Computed values

compound  space group  case  method  remark  result  experiment
triclinic TeSe2  P1  -  r²SCAN and r²SCAN+rVV10  -  electronic permittivity 16.1; ionic permittivity 4.53; refractive index 4.01; birefringence 0.815; reflectance below the gap 0.361; electronic polarisability 17.4 Å³ per formula unit  -
monoclinic NH4CN7  P21  -  r²SCAN+rVV10  -  vibrational free energy (50 K) 190 meV/atom; vibrational free energy (100 K) 188 meV/atom; vibrational free energy (200 K) 181 meV/atom; vibrational free energy (298 K) 170 meV/atom; vibrational free energy (600 K) 114 meV/atom; vibrational free energy (1000 K) 0.0 meV/atom  -
Ba2NBr  R-3m  -  r²SCAN and r²SCAN+rVV10  -  static permittivity 32  -
La4MgFe  F-43m  -  r2SCAN  -  field gradient Vzz (Mg) -0.17 ×10²¹ V/m²; field gradient's asymmetry (Mg) 0.66; quadrupole coupling size (Mg) 0.833 MHz; highest NQR line (Mg) 0.233 MHz; field gradient Vzz (Fe) 1.12 ×10²¹ V/m²; field gradient's asymmetry (Fe) 0.36  -
tetragonal magnesium tin molybdenum oxide MgSnMoO6  P42nm  -  r2SCAN  -  shear modulus 85.6 GPa; Young's modulus 220 GPa; Poisson ratio 0.29; density 5.45 g/cm³; hydrostatic bulk modulus 171 GPa; universal anisotropy index 1.6  -
trigonal Zr6Ge2N  P-31m  biaxial ε∥ = -2%, (11-20) plane  HSE06  -  calculated band gap 0.0 eV  -
Rb2TeO2F4  I4/m  -  PBEsol  -  elastic constant C33 24.47 GPa; elastic constant C44 5.96 GPa; Poisson's ratio (Hill average) 0.292; longitudinal speed of sound in a polycrystal 2.317 km/s; transverse speed of sound in a polycrystal 1.255 km/s; elastic Debye temperature 155.2 K  -
H-terminated diamond (110) covered by Au5Sn  -  -  r2SCAN  -  interface energy -0.50 J/m²  -
amorphous Zr55Cu30Al10Ni5  -  -  r2SCAN  a learned potential made the glass  density 6.78 g/cm³  -
tetragonal YSi2TaSe8  I-4m2  -  PBEsol  -  lowest optical phonon at the zone centre (negative if imaginary) -52.19 cm⁻¹  -
rock-salt MgO (100)/cubic Ge (100) stack  -  -  r²SCAN+rVV10 with HSE06 band edges  -  valence offset (film less substrate) -1.67 eV; conduction offset (film less substrate) 4.35 eV  the interface of Ge with MgO: valence band offset = 3.68 eV (Ge's edge is the higher, MgO film on n-type Ge(001), XPS core-level), conduction band offset = 3.48 eV (MgO's edge is the higher, from measured valence offset and band gaps 7.83 and 0.67 eV, XPS core-level)
NiGaCr4S8  F-43m  -  r2SCAN  -  vibrational free energy (50 K) 47 meV/atom; vibrational free energy (100 K) 45 meV/atom; vibrational free energy (200 K) 34 meV/atom; vibrational free energy (298 K) 14 meV/atom; vibrational free energy (600 K) -88 meV/atom; vibrational free energy (1000 K) -282 meV/atom  -
hexagonal Y3Pd3Ag2 intermetallic  P63/mcm  -  r2SCAN  -  states at the Fermi level per eV per atom of its element (Y 4d) 1.02; states at the Fermi level per eV per atom of its element (Pd 4d) 0.14; states at the Fermi level per eV per atom of its element (Ag 4d) 0.086  -
trigonal Rh2PtZn3 intermetallic  P-3m1  -  r2SCAN  -  states at Fermi level with spin-orbit coupling 0.35 per eV per atom; cohesive energy with spin-orbit coupling 3.87 eV/atom  -
monoclinic Ge5Si2C  Pm  -  PBEsol  -  density of states within about 0.4 eV of the Fermi level 0.129 states/eV per atom  -
V2AlGa2  P1  -  r2SCAN  -  calculated band gap 0.0 eV  -
tetragonal KAgAlGaS4  I-4  -  AK13  -  mean electronic relative permittivity 4.059; long-wavelength refractive index (mean over directions) 2.015  -
monoclinic C16H12K2O6  P21/c  -  r²SCAN+rVV10  -  mean Bader basin volume (K) 19.8 Å³; mean Bader basin volume (H) 6.3 Å³; mean Bader basin volume (C) 9.3 Å³; mean Bader basin volume (O) 16.5 Å³  -
triclinic C11H11Cl2N3O3  P-1  -  r²SCAN+rVV10  -  energy above hull 257 meV/atom; cohesive energy 4.84 eV/atom; density 1.66 g/cm³  -
Rb3CeSc2Se6  C2/m  -  r²SCAN+rVV10  -  nearest neighbours (Sc–Se) 2.76 Å; nearest neighbours (Ce–Se) 2.95 Å; nearest neighbours (Rb–Se) 3.30 Å  -
Y5SnGe2  I4/mcm  -  r2SCAN  -  net spin moment (with spin-orbit coupling) 0.93 μB per formula unit  -
MoCoNi  Imm2  -  r2SCAN  -  mean spins with what they induce (Co) 0.91 μB  -
monoclinic palladium manganese nickel sulfide Pd6MnNiS8  P2/m  -0.5% [100] uniaxial strain  PBEsol+DMFT  -  largest lasting moment of a d shell in the paramagnet 4.115 μB; largest instantaneous moment of a d shell 4.209 μB  -
hexagonal manganese tantalum sulfide MnTa4S8  P63/mmc  -  r2SCAN  -  resistivity times mean free path along worst axis 93.3 ×10⁻¹⁶ Ω m²; spin polarisation of current -12 %  -
orthorhombic vanadium oxide VO2  Pnma  -  HSE06  -  sizes of the largest moments within atomic spheres (V) 0.74 μB  -
rhombohedral BaNb2O3(PO4)2  R-3c  -  r2SCAN  -  field gradient Vzz (Ba) 3.04 ×10²¹ V/m²; field gradient's asymmetry (Ba) 0.00; quadrupole coupling size (Ba) 17.4 MHz; highest NQR line (Ba) 8.68 MHz; field gradient Vzz (Nb) -2.21 ×10²¹ V/m²; field gradient's asymmetry (Nb) 0.00  -
LaInS3  Pnma  In vacancy, in the growth that favours it most  r²SCAN with HSE06 band edges  further charges may be stable  formation energy with Fermi level at valence band top (charge +1) 0.40 eV; formation energy with Fermi level at valence band top (charge 0) 1.56 eV; formation energy with Fermi level at valence band top (charge -1) 2.11 eV; formation energy with Fermi level at valence band top (charge -3) 4.57 eV  -
monoclinic Fe(H2PO4)2·2H2O  P21/c  -  HSE06  -  calculated least direct gap 4.35 eV  -
monoclinic Mg3IrIn intermetallic  P21/m  -  r2SCAN  -  unscreened plasma energy of free electrons 4.81 eV; least unscreened plasma energy over polarisations 3.87 eV; lowest plasmon 12.84 eV; plasmonic quality −ε1/ε2 at 633 nm 0.09; sunlight absorbed by an opaque piece 39 %; daylight through a 10 nm film 24 %  -
alpha-NaTiO(PO4)  -  -  r2SCAN  -  highest mode slope 4.4 cm-1/GPa; highest mode Gruneisen parameter 0.36; least Gruneisen parameter of modes from 50 cm-1 -1.4; bulk modulus 92 GPa  -
cubic ordered In0.25Ga0.75As  P-43m  Sn_{In} center  HSE06  further charges may be stable  transition level above valence band (+1/0) 1.00 eV; transition level below conduction band (+1/0) 0.00 eV  -
orthorhombic HgZn2S2Te  Imm2  -  PBEsol  -  lowest optical phonon at the zone centre (negative if imaginary) 27.99 cm⁻¹; mean lattice thermal conductivity at 300 K 1.848 W/(m K); mean lattice thermal conductivity at 300 K with a single isotope of each element 1.876 W/(m K)  -